1. trivanadium heptaoxide in P1: r2SCAN+U unit cell volume 116.2 Å³, number of atoms in the cell 10
2. ScInN₂ in R3̄m: r2SCAN meta-GGA unit cell volume (hexagonal axes) 144.0 Å³, number of formula units Z 3, volume per atom 12.00 Å³